Computed values

HSE gives yttrium platinum antimonide (F-43m) a magnetic moment per formula unit of 0.00 μB.
EV93 predicts that Pd5Ni4 (Immm) has a magnetic moment per formula unit of 4.68 μB.
r²SCAN gives LaNi9In2 (P4/mbm) (remark: other calculations of this phase find no net moment) a magnetic moment per formula unit of 3.24 μB.
r²SCAN+U predicts that Li2MnTeO6 (R3) has a magnetic moment per formula unit of 0.00 μB.
GGA-PBEsol gives Nb2Cr2C3 (P4/mmm) a magnetic moment per formula unit of 0.00 μB.
r²SCAN+rVV10 predicts that Co3Cu3Sn2 (R3m) (remark: another spin order may be lower) has a magnetic moment per formula unit of 4.54 μB.
vdW-DF2 predicts that Pb2CuReO6 (Fm-3m) (remark: doubtful: the run may have ended in a false, metastable or unconverged electronic or spin state) has a magnetic moment per formula unit of 0.00 μB.
SCAN+rVV10 predicts that RuPtNi2Ge2 (P4mm) (remark: another spin order may be lower) has a magnetic moment per formula unit of 1.30 μB.
r²SCAN+rVV10 predicts that Cs4SnBr6 (R-3c) has a magnetic moment per formula unit of 0.00 μB.
r²SCAN gives orthorhombic lithium titanyl phosphate a magnetic moment per formula unit of 0.00 μB.
WC gives La2CoAlO6 (P4/mmm) (remark: another spin order may be lower) a magnetic moment per formula unit of 1.14 μB.
r²SCAN predicts that Rh2Pt5 (C2/m) has a magnetic moment per formula unit of 4.01 μB.
GGA-PBE gives BaZnSbH (P4/nmm) a magnetic moment per formula unit of 0.00 μB.
r²SCAN predicts that Be5SeS4 (I-4m2) has a magnetic moment per formula unit of 0.00 μB.
HSEsol gives indium oxychloride (C2/m) a magnetic moment per formula unit of 0.00 μB.
HSE gives TiMnIrRu (P42/mmc) (remark: another spin order may be lower) a magnetic moment per formula unit of 4.12 μB.